Task: estimate the DFT-PBEsol result for VW2Si6 [C222].
Answer: conventional cell volume 234.7 Å³ and number of formula units Z 2

Q: What does r2SCAN+rVV10 give for monoclinic RbAg₃Te₂ [No. 12]?
A: The conventional cell volume (Z = 4) is 673.7 Å³ and the volume per atom is 28.07 Å³.

Q: What does r2SCAN+U+rVV10 give for trigonal K₃CaCr₂Cl₉ [No. 164]?
A: The conventional cell volume (Z = 1) is 385.7 Å³.

Task: estimate the r2SCAN+rVV10 result for MgZrN2 [I41/amd].
Answer: conventional cell volume 181.9 Å³, number of formula units Z 4 and volume per atom 11.37 Å³

Task: estimate the DFT-PBEsol result for triclinic Y₄Al₃GaO₁₂ [No. 2].
Answer: conventional cell volume 206.7 Å³, number of formula units Z 1 and volume per atom 10.34 Å³

Task: estimate the vdW-DF3-opt2 result for Ca2MgTe3 [P-3m1].
Answer: conventional cell volume (Z = 1) 178.8 Å³

Task: estimate the r2SCAN+rVV10 result for monoclinic BiSbO₃ [No. 14].
Answer: conventional cell volume (20 atoms) 322.0 Å³

Q: What does DFT-r2SCAN give for trigonal ordered Ba₀.₅Ca₀.₅MgGa [No. 164]?
A: The conventional cell volume is 168.8 Å³ and the number of atoms in the cell is 6.

Q: What does DFT-PBEsol give for tetragonal Ta₅Ti₃ [No. 123]?
A: The conventional cell volume is 137.4 Å³ and the number of atoms in the cell is 8.

Q: What does optB88-vdW give for SrI2 [R-3m]?
A: The conventional cell volume (hexagonal axes, Z = 3) is 411.5 Å³ and the volume per atom is 45.72 Å³.

Q: What does r2SCAN+U give for VSbO3 [Pnma]?
A: The conventional cell volume (Z = 4) is 236.0 Å³.

Q: What does DFT-PBE give for In3AlGa2P2As4 [C222]?
A: The conventional cell volume (24 atoms) is 610.9 Å³.